Q: What does DFT-HSE06 give for MgCa2Sb2 [Cmc21]?
A: The optical permittivity ε_opt is 9.12, the refractive index is 3.02, the refractive index anisotropy (Δn) is 0.043, the R (below Eg) is 0.252 and the αel is 25.8 Å³ per formula unit.